Calculated properties

Task: estimate the r2SCAN+rVV10 result for Ba₂BiInS₅ (Cmc2₁, orthorhombic).
Answer: mean Bader charge (Ba) 1.50 e, mean Bader charge (Bi) 1.33 e, mean Bader charge (In) 1.29 e and mean Bader charge (S) -1.12 e

Task: estimate the r2SCAN result for Y₆Ni₂Cu (Immm, orthorhombic).
Answer: mean Bader charge (Y) 1.04 e, mean Bader charge (Ni) -1.97 e and mean Bader charge (Cu) -2.30 e

Q: What does r2SCAN give for PtAg₂Au₆ (C2/m, monoclinic)?
A: The mean Bader charge (Pt) is -0.17 e, the mean Bader charge (Ag) is 0.29 e and the mean Bader charge (Au) is -0.07 e.

Task: estimate the r2SCAN result for Yb₂BeSi₃ (Fmmm, orthorhombic).
Answer: mean Bader charge (Yb) 1.38 e, mean Bader charge (Be) 1.28 e and mean Bader charge (Si) -1.35 e